Calculated properties

compound; space group; theory; result
C8H6Cl4CuN4; P2_1/c; r2SCAN+rVV10; unit-cell volume (46 atoms) 564.9 Å³
CsInTe2; I-4m2; DFT (r2SCAN); "unit-cell volume 325.9 Å³; number of formula units Z 2"
AuFe2Zn; P4/mmm; hybrid DFT (HSE06); "unit-cell volume 58.01 Å³; number of atoms in the cell 4"
As5Ga5InSb; P3m1; DFT-PBE; "unit-cell volume 314.0 Å³; number of formula units Z 1"
Mn2Ni3PtRu2; C2/m; DFT-PBEsol; "unit-cell volume 196.5 Å³; number of atoms in the cell 16"
Ti5WIr4; P4/mmm; DFT (r2SCAN); unit-cell volume (Z = 1) 150.7 Å³
Bi3O16SbV4; P2; DFT-PBEsol; "unit-cell volume 314.0 Å³; number of atoms in the cell 24; volume per atom 13.08 Å³"
BeNNa; Cmce; DFT (r2SCAN); "unit-cell volume (Z = 8) 259.0 Å³; volume per atom 10.79 Å³"
AuPd8Sn2; C2/m; DFT-PBEsol; unit-cell volume (Z = 2) 346.1 Å³
β-hafnium; -; r2SCAN+SOC; unit-cell volume (2 atoms) 44.22 Å³
C2Ge2Ti3; P-3m1; DFT (r2SCAN); unit-cell volume (7 atoms) 92.61 Å³
In2NY6; Fm-3m; DFT (r2SCAN); "unit-cell volume (Z = 4) 918.4 Å³; volume per atom 25.51 Å³"
GaLiNbRh; F-43m; DFT (r2SCAN); "unit-cell volume 226.9 Å³; number of atoms in the cell 16"
Ca4CdHgPb2; R-3m; DFT (r2SCAN); "unit-cell volume (hexagonal axes) 685.0 Å³; number of formula units Z 3"
Li2S2SeSi; Cc; LC-ωPBE; "unit-cell volume (24 atoms) 483.9 Å³; volume per atom 20.16 Å³"
O6W2Zr; P4_2/mnm; DFT (r2SCAN); "unit-cell volume 210.6 Å³; number of atoms in the cell 18"
MgB9N; R-3m; DFT (r2SCAN); "unit-cell volume (hexagonal axes, Z = 6) 519.4 Å³; volume per atom 7.870 Å³"
MgCu2SnS4; I-4; DFT-PBEsol; unit-cell volume (Z = 2) 324.9 Å³
post-perovskite CaO3Pt; -; LAK; "unit-cell volume 234.8 Å³; number of formula units Z 4"
Al2GaO6Sc; R3; DFT (r2SCAN); unit-cell volume (hexagonal axes, 30 atoms) 284.0 Å³
BrCsF; I4/mmm; DFT (LDA); unit-cell volume (12 atoms) 332.7 Å³
AsIn2Sb; I-42d; CAM-B3LYP; "unit-cell volume 501.2 Å³; number of formula units Z 4"
Ag2At6CuLi3; P31m; PET-MAD-S 1.6 (machine-learned potential); unit-cell volume (Z = 1) 433.9 Å³
AlBa6Ga3Ge2Si2; P1; DFT (r2SCAN); unit-cell volume (14 atoms) 435.3 Å³
BeSe4Zn3; R3m; DFT-PBEsol; "unit-cell volume (hexagonal axes) 505.2 Å³; number of formula units Z 3"
HfTi2Cr2N5; R3m; SevenNet-l3i5 (machine-learned potential); "unit-cell volume (hexagonal axes, 30 atoms) 289.8 Å³; volume per atom 9.659 Å³"
C2Cr4GaGe; P-6m2; DFT (r2SCAN); "unit-cell volume (Z = 1) 95.12 Å³; volume per atom 11.89 Å³"
aluminum phosphate; P-4m2; DFT (r2SCAN); "unit-cell volume (Z = 4) 250.3 Å³; volume per atom 10.43 Å³"
thallium gallium telluride; I-42d; r2SCAN+rVV10; unit-cell volume (16 atoms) 535.0 Å³
CdMgSSe; P3m1; DFT (r2SCAN); "unit-cell volume (4 atoms) 102.9 Å³; volume per atom 25.73 Å³"
As7ClCu24PoS31; Cm; r2SCANh; "unit-cell volume (Z = 2) 2356 Å³; volume per atom 18.41 Å³"
AlCaHfPt2; I-4m2; DFT-PBEsol; "unit-cell volume (10 atoms) 202.8 Å³; volume per atom 20.28 Å³"